DFT results

crystal  space group  system  theory  remark  result
ScPtPd2  P4/mmm, No. 123  at 5 GPa  r2SCAN  -  lowest zone-center optical phonon frequency (negative if imaginary) 131.9 cm-1
beta-Si3N4  -  B incorporated on the Si sublattice  r2SCAN with HSE06 band edges  -  300 K emission peak width (FWHM) for capture of a CBM electron by the 0 charge state 0.66 eV
SnO2-GeO2-ZnO glass (28 mol% GeO2 and 17 mol% ZnO, balance SnO2)  -  -  r2SCAN+rVV10  a learned potential made the glass  mass density (ρ) 5.735 g/cm³; modulus of elasticity 107.723 GPa; mean cation coordination number 5.268; average distance between bonded atoms 1.993 Å; energy of formation -1.704 eV per atom
C8H6Br2Cl2CuN4  P21/c  -  r2SCAN+rVV10  -  mean Bader basin volume V_Bader of Cu 11.3 Å³; mean Bader basin volume V_Bader of C 9.5 Å³; mean Bader basin volume V_Bader of N 14.2 Å³; mean Bader basin volume V_Bader of H 5.3 Å³; mean Bader basin volume V_Bader of Br 33.4 Å³; mean Bader basin volume V_Bader of Cl 29.6 Å³
BaMg2P2  P-3m1, No. 164  -  r2SCAN + SOC  -  undoped thermopower S at 900 K with relaxation time inversely proportional to the DOS -494 μV K⁻¹
Sr2Pd4AuBi3  P-4m2, No. 115  -  r2SCAN+rVV10  -  calculated electronic band gap Eg with SOC included 0.00 eV
Zn4B6O12Te  I-43m, No. 217  -  r2SCAN  signs depend on the cell's orientation  SHG tensor component d14 0.91 pm/V
Tl2MnTe3O12  R-3m, No. 166  -  r2SCAN  -  Mn-projected spin moment magnitude from a calculation with spin-orbit coupling 2.45 μ_B
GaSnBr3  R3c, No. 161  -  r2SCAN+rVV10  -  mean Bader basin volume V_Bader of Ga 27.2 Å³; mean Bader basin volume V_Bader of Sn 27.3 Å³; mean Bader basin volume V_Bader of Br 37.0 Å³
Cd6HfO8  Fm-3m, No. 225  -  PBEsol  -  vL (polycrystal) 4.805 km/s; isotropic aggregate VS 2.342 km/s; θD from the mean sound velocity 327.8 K
ZrMoCr  Imma  -  r2SCAN  metallic, and in good metals electrons carry most of the heat  B/G ratio 2.69; longitudinal speed of sound 5.36 km/s; S-wave velocity VS 2.68 km/s; average speed of sound 3.00 km/s; Debye temperature θD 346 K; κL,min 0.90 W m-1 K-1
RbInThBr6  P-31c, No. 163  -  r2SCAN+rVV10  -  energy above hull (E_hull) 58 meV atom⁻¹; cohesive energy (E_coh) 3.76 eV per atom; calculated density 4.11 g/cm³; SOC-corrected formation energy -1.674 eV per atom
(010)-oriented ScNiGe surface  Pnma, No. 62  8.1 Å film  LDA  doubtful: it includes the strain energy of another functional's geometry  specific surface energy 2.1 J/m²
ordered Cd0.25Zn0.75S  P-43m, No. 215  -  r2SCAN+U, scaled to measurement  -  r²SCAN+U emission energy Eem of Mn²⁺ 2.25 eV
ScNiZn4  Pmma, No. 51  -  r2SCAN  -  first-neighbor distance r(Ni–Zn) 2.30 Å; first-neighbor distance r(Sc–Ni) 2.47 Å; shortest Zn–Zn bond length 2.56 Å
ordered K0.5Li0.5PbBr3  R3, No. 146  -  r2SCAN+rVV10  -  energy above hull (E_hull) 63 meV atom⁻¹; cohesive energy (E_coh) 3.10 eV per atom; calculated density 4.69 g/cm³; SOC-corrected formation energy -1.274 eV per atom
Hf5C4O  R-3m, No. 166  -1% uniaxial strain along [11-20]  PBEsol  -  D(E) averaged from about 0.2 eV below to about 0.2 eV above EF 0.269 states/eV per atom; E_strain 1.631 meV atom⁻¹; uniaxial stress (tension positive) -4.268 GPa
ZnScGaO4  R3m, No. 160  -  HSE06  -  high-frequency relative permittivity 3.74; RI 1.93; birefringence magnitude 0.028; below-gap reflectance 0.101; electronic contribution to the polarizability 8.99 Å³ per formula unit
Si–B glass (40 at.% Si and 60 at.% B, 2.282 g/cc)  -  -  r2SCAN+rVV10  a learned potential made the glass; this method failed its lab check; its conductivities tend to be low  Allen-Feldman thermal conductivity at 600 K 0.901 W m-1 K-1
Pd(111) [Fm-3m]/YVO4(100) [I4_1/amd] interface  -  -  r2SCAN+rVV10 with HSE06 band edges  this method failed a lab check: a barrier's change between two metals on one substrate  electron Schottky barrier 0.776 eV; hole Schottky barrier 3.68 eV
Mn3Zn2N  P4_132, No. 213  -  r2SCAN  -  volume per atom 12 A^3/atom
(100)-oriented Heusler Pd2TiSn surface  -  terminated by 2 Pd, with TiSn beneath  r2SCAN  -  workfunction 4.5 eV
CdBe2Se3  Fdd2, No. 43  Fe incorporated on the Cd sublattice  r2SCAN with HSE06 band edges  -  N_unpaired (q = +1) 5; N_unpaired (q = 0) 4; N_unpaired (q = -1) 3
KLiSnS2  C2/m, No. 12  -  r2SCAN+rVV10  -  hole density-of-states effective mass 6.5 m₀; effective DOS Nv (T = 300 K) 4.2e+20 per cm³; VB1–VB2 splitting 0.28 eV